Computed values

With HSE06, we obtain for cesium sodium lithium arsenide (Cs$_2$Na$_3$LiAs$_2$) (Pm) a cell volume V of 259.5 Å³ and a number of formula units Z of 1.

Calculations on Ba3SnO5 (I4/mcm) with r²SCAN yield a cell volume V of 664.9 Å³ and a number of formula units Z of 4.